Mobile electrons in Y4Te3Se2S2 (C2/m, monoclinic) was studied in HSE06 + spin-orbit coupling, where its thermoelectric power at 300 K and a carrier density of 1e+18 cm⁻³ equals -488 uV/K, its thermoelectric power at 300 K and a carrier density of 1e+19 cm⁻³ equals -294 uV/K, its thermoelectric power at 300 K and a carrier density of 1e+20 cm⁻³ equals -141 uV/K and its thermoelectric power at 300 K and a carrier density of 1e+21 cm⁻³ equals -70 uV/K.
Within r2SCAN meta-GGA, InZr8 (I4/mmm, tetragonal) is found to have a number of interstitial electrons per formula unit of 0.09.
Within r2SCAN+rVV10, CaCd2Sb2 (P-3m1) is found to have an E_f of -0.58 eV per atom.
Within r2SCAN+rVV10, VPd3Te4 (R3m, rhombohedral) is found to have a 4d-projected local density of states at the Fermi level per eV per palladium atom of 0.33, a 3d-projected local density of states at the Fermi level per eV per vanadium atom of 0.69, a 5s-projected local density of states at the Fermi level per eV per tellurium atom of 0.007 and a 5p-projected local density of states at the Fermi level per eV per tellurium atom of 0.39.